DFT results

Compound	Symmetry	Theory	Fraction of the phonon thermal conductivity carried by interband tunneling at 300 K (r2SCAN BTE) [%]	Mean relative phonon linewidth at 300 K (BTE, r2SCAN) [%]
Mn<sub>2</sub>BaO<sub>4</sub>	P2<sub>1</sub>/m, no. 11	Boltzmann equation in r2SCAN	9.17	3.27